* Ga1 Ir2 Ti8 [C2/m, monoclinic]: r2SCAN unit cell volume (22 atoms) 348.9 Å³, volume per atom 15.86 Å³
* N4 Nb1 O4 Ta3 [Cm, monoclinic]: MACE-MPA-0 (machine-learned potential) volume of the unit cell 334.1 Å³, number of formula units Z 2
* C3H5NO3 [P21/c]: r2SCAN+rVV10 unit-cell volume 405.6 Å³, number of formula units Z 4
* TaSSe [R3m]: rVV10 unit-cell volume (hexagonal axes) 193.0 Å³, number of formula units Z 3
* Ge1 Mg4 Se5 [I4/m, tetragonal]: LDA cell volume (Z = 2) 401.3 Å³, volume per atom 20.07 Å³
* Ag3Pt3Si2 [Pmmm]: LDA volume of the unit cell 118.4 Å³, number of atoms in the cell 8
* Al2 Co1 Ti2 [I4mm, tetragonal]: EAM (force field) unit-cell volume (Z = 2) 159.4 Å³, volume per atom 15.94 Å³
* ReSeTe [Pm]: vdW-DF3-opt1 volume of the conventional unit cell 138.7 Å³, number of atoms in the cell 6, volume per atom 23.11 Å³
* Sr2Fe3O3Se2 [Pbam]: r2SCAN unit cell volume 316.4 Å³, number of atoms in the cell 20, volume per atom 15.82 Å³
* LiInNb2N4 [F222]: SevenNet-0 (machine-learned potential) conventional cell volume 352.8 Å³, number of atoms in the cell 32, volume per atom 11.03 Å³
* RbAgC2 [P42/mmc]: PBEsol+D3 unit cell volume 205.2 Å³, number of atoms in the cell 8, volume per atom 25.65 Å³
* O4 Si1 Sn1 [Cmmm, orthorhombic]: PBEsol conventional cell volume 119.4 Å³, number of atoms in the cell 12, volume per atom 9.952 Å³
* orthorhombic perovskite NdLuO3: r2SCAN+rVV10 unit cell volume 282.0 Å³, number of atoms in the cell 20
* LiNCO [Cmcm]: HSE06+D3 unit cell volume (16 atoms) 167.7 Å³
* As4 Na1 Sr3 Ta1 [R3m, rhombohedral]: PBE unit cell volume (hexagonal axes) 808.6 Å³, number of formula units Z 3
* Nb3MoTe6OF23 [P1]: r2SCAN+rVV10 cell volume V (Z = 1) 602.1 Å³
* Mo2 Re1 Si6 [I4/mmm, tetragonal]: r2SCAN conventional cell volume (Z = 2) 238.3 Å³
* Br2 Fr3 H1 [P-3m1, trigonal]: PBEsol volume of the unit cell 262.4 Å³, number of formula units Z 1, volume per atom 43.74 Å³
* C6 Ta2 Ti1 V3 [P4mm, tetragonal]: r2SCAN+SOC unit-cell volume 119.6 Å³, number of formula units Z 1
* BaCa4Mg [P4/mmm]: GAM cell volume V (6 atoms) 250.0 Å³
* Al6Se5S [Cm]: PET-OMat-S+D3(BJ) (machine-learned potential) unit cell volume 576.0 Å³, number of formula units Z 2
* CuInTe2 [Pmn21]: PET-OMAD-S (machine-learned potential) unit cell volume 238.4 Å³, number of atoms in the cell 8, volume per atom 29.80 Å³
* Ca1 I1 Mg1 Sb1 [R-3m, rhombohedral]: r2SCAN+D3(BJ) volume of the unit cell (hexagonal axes) 791.0 Å³, number of formula units Z 6, volume per atom 32.96 Å³
* Al1 Cd1 [R-3m, rhombohedral]: PET-OMat-S (machine-learned potential) cell volume V (hexagonal axes, 6 atoms) 119.9 Å³
* Mg1 O2 Zn1 [R3m, rhombohedral]: PBEsol unit cell volume (hexagonal axes) 285.0 Å³, number of formula units Z 6, volume per atom 11.88 Å³
* Mo3 N6 Nb1 Zr2 [P3m1, trigonal]: PBE unit cell volume (12 atoms) 132.2 Å³, volume per atom 11.02 Å³
* Ag1 Au2 In1 Sb1 [P3m1, trigonal]: MACE-MPA-0 (machine-learned potential) (remark: doubtful: it relaxed to a cell whose proportions differ from the given one's by over 8%) cell volume (5 atoms) 116.0 Å³
* Be1 S2 Zn1 [Pmn2_1, orthorhombic]: PET-MAD-S 1.6 (machine-learned potential) unit cell volume 134.9 Å³, number of atoms in the cell 8
* delafossite LaCuO2: r2SCAN+D3(BJ)-ATM+SOC cell volume V (hexagonal axes) 215.5 Å³, number of atoms in the cell 12
* La2 S2 Se1 [Immm, orthorhombic]: optB88-vdW conventional cell volume 335.9 Å³, number of formula units Z 2
* TiMoCSn [Pmm2]: PBEsol unit cell volume (Z = 1) 69.32 Å³
* Ga1 Li3 N2 [Ia-3, cubic]: PBEsol unit cell volume 872.8 Å³, number of formula units Z 16